First-principles data

* RhPt<sub>2</sub>Sn in No. 123, -2.4% uniaxial strain along [110]: rev-vdW-DF2 density of states within about 0.2 eV of the Fermi level 0.636 states/eV per atom, mean Fermi velocity 3.004 10⁵ m/s
* TaMo<sub>2</sub>O<sub>6</sub> in No. 102: r2SCAN+U (remark: has imaginary modes; without LO-TO splitting) highest zone-center phonon 808 cm⁻¹
* EuPaN<sub>2</sub> in No. 166: r²SCAN formation energy -1.68 eV per atom
* InSe<sub>3</sub> in No. 1, interstitial H atom, in the growth that favours it most: r2SCAN+rVV10 with HSE06 band edges (remark: further charges may be stable) formation energy with Fermi level in mid gap 0.93 eV
* TlPu<sub>3</sub>Br<sub>8</sub> in No. 166: r2SCAN+U spin polarisation of current 100 %
* Mn3CrO6 in R-3: r2SCAN+U bulk modulus 196 GPa
* InCu2Sn4 in R-3m, -1% biaxial strain in the (11-20) plane: PET-OMAD-S (machine-learned potential) lowest optical phonon at the zone centre (negative if imaginary) 52.94 cm⁻¹
* V<sub>6</sub>GeSb in No. 200: r²SCAN calculated band gap 0.00 eV
* InCrTeO6 in P-31c: r2SCAN+U nearest neighbours (Te–O) 1.93 Å, nearest neighbours (Cr–O) 1.98 Å, nearest neighbours (In–O) 2.19 Å
* TiTa in No. 65: r²SCAN volume 17.6 Å³ per atom
* Tl<sub>2</sub>CdSnTe<sub>4</sub> in No. 121: r2SCAN+rVV10 bulk over shear modulus 1.80, longitudinal sound speed 2.52 km/s, transverse sound speed 1.42 km/s, mean sound speed 1.58 km/s, Debye temperature 148 K, minimum lattice thermal conductivity 0.29 W/(m K)
* LaNi<sub>9</sub>Ge<sub>4</sub> in No. 140: r²SCAN interband ε2 (3 eV) 11, interband ε2 (5 eV) 8.5